Computed values

r2SCAN+rVV10 run on Sr-Ni-Cu compound SrNiCu (P-3m1, no. 164) finished: computed band gap = 0.00 eV
r2SCAN run on Ni6IrCu2 (C2/m) finished: mean Bader basin volume (Ni) = 10.9 Å³, mean Bader basin volume (Ir) = 15.2 Å³, mean Bader basin volume (Cu) = 11.2 Å³
r2SCAN+rVV10 run on OsBr5 (P-1) finished: sizes of spin moments (with spin-orbit coupling, Os) = 1.34 μB
PET-OMAD-S (machine-learned potential) run on Cu4TiTe3S (Cm) finished: transverse speed of sound in a polycrystal = 2.118 km/s, elastic Debye temperature = 254.5 K
DD-RSH-CAM run on SnBiBS4 (P2_1, no. 4), vacancy on the sulfur sublattice (V_S), Wyckoff position 2a (0.1, 0.48, 0.92) (remark: further charges may be stable) finished: transition level above valence band (+2/+1) = 0.89 eV, transition level below conduction band (+2/+1) = 1.34 eV, transition level above valence band (+1/0) = 0.92 eV, transition level below conduction band (+1/0) = 1.31 eV
r2SCAN run on strontium magnesium oxide (SrMgO2) (Pnma, no. 62) finished: density = 4.33 g/cm³, energy above competing phases = 104 meV/atom, cohesive energy = 5.17 eV/atom
r2SCAN run on ordered CaSn0.5Ge0.5 (Amm2, no. 38) finished: formation energy = -0.73 eV per atom
SevenNet-l3i5 (machine-learned potential) run on Ba-Cd-Au-Zn compound BaCdAu2Zn (F222, no. 22) finished: formation energy = -0.52 eV per atom
r2SCAN run on CsCo2As2 (I4/mmm) finished: resistivity times mean free path along worst axis = 176 ×10⁻¹⁶ Ω m²
r2SCAN run on chalcopyrite SnBeP2 finished: highest polar longitudinal frequency = 590 cm-1
r2SCAN run on Ca-Au-Ga compound Ca2AuGa2 (C2/m, no. 12) finished: elastic constant (C44) = 32.3 GPa, elastic constant (C55) = 22.1 GPa, elastic constant (C66) = 28.7 GPa, elastic constant (C15) = -3.2 GPa, elastic constant (C25) = 6.9 GPa, elastic constant (C35) = 5.0 GPa
HSE06 run on In4HgP4Te (R3m, no. 160) finished: computed smallest direct gap = 0.341 eV
r2SCAN+rVV10 run on P6422 TaSi2(10-11) on Cmc21 Si2N2O(110) (remark: this method failed a lab check: work of separation) finished: work of separation = 2.01 J/m²
r2SCAN run on Ir2CuZn5 (I4/mmm) finished: elastic constant (C11) = 292 GPa, elastic constant (C12) = 89.8 GPa, elastic constant (C13) = 145 GPa, elastic constant (C33) = 239 GPa, elastic constant (C44) = 87.3 GPa, elastic constant (C66) = 41.6 GPa
r2SCAN run on Hf-Co-Ga compound Hf2Co3Ga (P6_3/mmc, no. 194) finished: resistivity times mean free path along worst axis = 54.7 ×10⁻¹⁶ Ω m²
r2SCAN with HSE06 band edges run on Sn3GeO8 (Immm, #71), Dy-on-Sn substitution, site 2a at 0 0 0 (remark: further charges may be stable) finished: unpaired electrons outside 4f shells (charge 0) = 1, unpaired electrons outside 4f shells (charge -1) = 0.00